Calculated properties

La2Sn3Bi3 (Pmmm) was studied in r2SCAN+rVV10, where its electrons per atom (filled shells, La 5d) equals 2.2, its band centre from the Fermi level (filled shells, La 5d) equals -2.86 eV, its electrons per atom (filled shells, La 4f) equals 0.2, its band centre from the Fermi level (filled shells, La 4f) equals -1.11 eV, its electrons per atom (filled shells, Sn 5s) equals 1.6 and its band centre from the Fermi level (filled shells, Sn 5s) equals -6.94 eV.

YCoC2 (Cmcm) was studied in r2SCAN, where its resistivity times mean free path along worst axis equals 115 ×10⁻¹⁶ Ω m².

Within r2SCAN, a (100)-oriented surface of RhGa3 (P4_2/mnm) (top layer a half-occupied layer of Ga, then 2 Ga and Rh) is found to have a work function of 4.35 eV.

Within PET-MAD-S 1.6 (machine-learned potential), Sr2PdPtH8 (C2/m) is found to have a bulk modulus of 40 GPa.

TlAcF4 (I4_1/amd) was studied in r2SCAN, where its electrons per atom (filled shells, Tl 6s) equals 1.8, its band centre from the valence band top (filled shells, Tl 6s) equals -1.61 eV, its electrons per atom (filled shells, Tl 6p) equals 0.4, its band centre from the valence band top (filled shells, Tl 6p) equals -2.94 eV, its electrons per atom (filled shells, Ac 6d) equals 0.8 and its band centre from the valence band top (filled shells, Ac 6d) equals -3.36 eV.

Within r2SCAN, RhPt4Cu3 (I4/mmm) is found to have a states at the Fermi level per eV per atom of its element (Rh 4d) of 0.99, a states at the Fermi level per eV per atom of its element (Pt 5d) of 0.53 and a states at the Fermi level per eV per atom of its element (Cu 3d) of 0.27.

glassy Ge5Sb27Se68 was studied in r2SCAN+rVV10 (remark: a learned potential made the glass; its conductivities tend to be high), where its Cahill-Pohl minimum thermal conductivity at 300 K equals 0.27 W/(m K), its Cahill-Pohl minimum thermal conductivity at high temperature equals 0.27 W/(m K), its longitudinal speed of sound equals 2.25 km/s and its transverse speed of sound equals 1.23 km/s.

Within r2SCAN, FeCo5Al6As2 (Cm) is found to have a volume of 14.1 Å³ per atom.

Within r2SCAN, La2Pd12Sb7 (P-3) is found to have a theoretical band gap of 0.00 eV.

Within HSE06+SOC, ZnInGeAs3 (Cm) is found to have a undoped Seebeck coefficient (third, 300 K) of -436 μV/K, a undoped Seebeck coefficient (third, 600 K) of -269 μV/K and a undoped Seebeck coefficient (third, 900 K) of -189 μV/K.

Within r2SCAN+SOC, Na2FeSe2 (Ibam) is found to have an orbital moments (spins along c, Fe) of 0.059 μB, an orbital moments (spins along c, Se) of 0.003 μB, an orbital moments (spins along [140], Fe) of 0.057 μB and an orbital moments (spins along [140], Se) of 0.002 μB.

Within PBEsol, Se_O (next to 4 Gd) in pyrochlore gadolinium stannate (substitution level 1/28) is found to have a lattice constant a of 10.62 Å, a mean distance from the doped site to its 4 nearest neighbours of 2.593 Å and a change in volume per atom of 4.726 %.

Within r2SCAN, NiGa2Al6 (P-62m) is found to have a field gradient Vzz (Ni) of 1.14 ×10²¹ V/m², a field gradient's asymmetry (Ni) of 0.00, a quadrupole coupling size (Ni) of 4.45 MHz, a highest NQR line (Ni) of 2.23 MHz, a field gradient Vzz (Ga) of 5.63 ×10²¹ V/m² and a field gradient's asymmetry (Ga) of 0.00.

Within r2SCAN, HfNiPdIn (F-43m) is found to have a colour CIELAB (L*) of 71, a colour CIELAB (a*) of 6, a colour CIELAB (b*) of 5 and a colour CIELAB (C*) of 8.

Re3B (Cmcm) was studied in r2SCAN (remark: from a calculation that gave no moduli), where its elastic constant C11 equals 619 GPa, its elastic constant C12 equals 280 GPa, its elastic constant C13 equals 278 GPa, its elastic constant C33 equals 595 GPa, its elastic constant C44 equals -19.0 GPa and its elastic constant C66 equals 242 GPa.

Within r2SCAN, ThB2C (R-3m) is found to have an interband ε2 (0.5 eV) of 12, an interband ε2 (0.75 eV) of 14, an interband ε2 (1 eV) of 14, an interband ε2 (1.25 eV) of 20, an interband ε2 (1.5 eV) of 16 and an interband ε2 (2 eV) of 18.